DFT results

LaBr$_{3}$(10$\bar{1}$1)/Bi$_{4}$Te$_{3}$(10$\bar{1}$1) stack by r²SCAN+rVV10 => work of separation 0.289 J/m², shortest distance across 3.10 Å, interface dipole 0.391 eV
P-3m1 PtSe2(0001) on P42/mnm GeO2(110) by r²SCAN+rVV10 (remark: this method failed a lab check: work of separation) => work of separation 0.368 J/m²
K(110)–Ta$_{2}$O$_{5}$(100) (B-type pentoxide structure) interface by r²SCAN+rVV10 (remark: this method failed its lab check) => work of separation 0.84 J/m², work of adhesion (at most twice the metal's surface energy) 0.26 J/m², contact angle 0 degrees
Ag(111)–ZnWO$_{4}$(010) (wolframite structure) interface by r²SCAN+rVV10 (remark: this method failed a lab check: a work of adhesion's change between two substrates) => work of separation 0.650 J/m², work of adhesion (at most twice the metal's surface energy) 0.650 J/m², contact angle 118 degrees
F-43m BN(110) on C2/c BiO2(100) by r²SCAN+rVV10 => work of separation 0.265 J/m², shortest distance across 2.98 Å, interface dipole 0.0373 eV
LaYO$_{3}$(100)/WSe$_{2}$(0001) stack by r²SCAN+rVV10 => work of separation 0.45 J/m², shortest distance across 3.03 Å, interface dipole 0.00 eV
Al(100)/Nb$_{2}$Se(001) stack, fit 2 by r²SCAN+rVV10 => work of separation 1.40 J/m², shortest distance across 2.75 Å, contact potential 0.736 eV
R-3m AgScO2(01-12) on P63mc CdSe(11-20) by r²SCAN+rVV10 => work of separation 0.477 J/m², shortest distance across 2.28 Å, interface dipole -0.524 eV
Fe$_{3}$Al(110)/Hf$_{3}$Si$_{2}$(110) stack by r²SCAN+rVV10 => work of separation 4.06 J/m², shortest distance across 2.18 Å, contact potential 0.38 eV
BiTi$_{8}$O$_{7}$(010)/hexagonal Si$_{3}$N$_{4}$(10$\bar{1}$0) stack by r²SCAN+rVV10 (remark: this method failed a lab check: work of separation) => work of separation 2.50 J/m²
P-3m1 Ge2Sb2Te5(0001) on P-3m1 MgI2(0001) by r²SCAN+rVV10 => work of separation 0.24 J/m², shortest distance across 4.18 Å, interface dipole 0.16 eV
bcc W(110)/Ca$_{3}$SnO(110) stack by r²SCAN+rVV10 (remark: this method failed a lab check: work of separation) => work of separation 1.53 J/m²
Ta(110)–HfO$_{2}$($\bar{1}$11) (baddeleyite structure) interface by r²SCAN+rVV10 (remark: this method failed a lab check: a work of adhesion's change between two substrates) => work of separation 2.06 J/m², work of adhesion (at most twice the metal's surface energy) 2.06 J/m², contact angle 106 degrees
GaSe(0001) (P6$_{3}$/mmc)/WSe$_{2}$(0001) stack by r²SCAN+rVV10 => work of separation 0.256 J/m², shortest distance across 3.66 Å, interface dipole -0.00106 eV
Ag(001) on Al-ended Ti2AlN(0001) (211 MAX structure) by r²SCAN+rVV10 => work of separation 2.35 J/m², work of adhesion (at most twice the metal's surface energy) 2.35 J/m², contact angle 35.4 degrees, spacing 2.09 Å
Ca(111)–AlF$_{3}$(01$\bar{1}$2) (rhombohedral trifluoride structure) interface by r²SCAN+rVV10 (remark: this method failed its lab check) => work of separation 1.27 J/m², work of adhesion (at most twice the metal's surface energy) 1.12 J/m², contact angle 0 degrees
Ti$_{3}$AlC$_{2}$(0001)/Li$_{3}$Sb(111) stack by r²SCAN+rVV10 (remark: this method failed a lab check: work of separation) => work of separation 1.55 J/m²
Fm-3m Ca(111) on P-3m1 CaZn2P2(0001) by r²SCAN+rVV10 (remark: this method failed a lab check: work of separation) => work of separation 1.70 J/m²
P3121 Te(10-10) on P63mc CdSe(11-20) by r²SCAN+rVV10 => work of separation 0.216 J/m², shortest distance across 3.25 Å, interface dipole -0.180 eV
InAs(110)/ZnRh$_{2}$O$_{4}$(110) stack by r²SCAN+rVV10 => work of separation 2.13 J/m², shortest distance across 2.12 Å, interface dipole -0.839 eV
AlAs(111)A/Bi$_{2}$Se$_{3}$(0001) stack by r²SCAN+rVV10 => work of separation 0.748 J/m², shortest distance across 2.38 Å, interface dipole -0.474 eV
In(101)–TaN(11$\bar{2}$0) (ε-TaN structure) interface by r²SCAN+rVV10 => work of separation 1.12 J/m², work of adhesion (at most twice the metal's surface energy) 1.03 J/m², contact angle 0 degrees, spacing 2.30 Å
SrN$_{6}$(011)/Cu$_{2}$O(110) stack by r²SCAN+rVV10 => work of separation 0.669 J/m², shortest distance across 1.83 Å, interface dipole -0.115 eV
hexagonal NbN(10$\bar{1}$0)/HfSe$_{3}$(001) stack by r²SCAN+rVV10 (remark: this method failed a lab check: work of separation) => work of separation 0.38 J/m²